{"formula": "Y7Ir3", "sg": "P63mc", "xc": "r²SCAN", "PDOS(EF) of yttrium 4d orbitals per eV per atom of Y": 0.65, "PDOS(EF) of iridium 5d orbitals per eV per atom of Ir": 0.15}
{"formula": "Ga₅Cu₆Mg₂", "sg": "Pm3̄, #200", "xc": "r²SCAN", "PDOS(EF) of copper 3d orbitals per eV per atom of Cu": 0.076, "PDOS(EF) of gallium 4s orbitals per eV per atom of Ga": 0.063, "PDOS(EF) of gallium 4p orbitals per eV per atom of Ga": 0.31}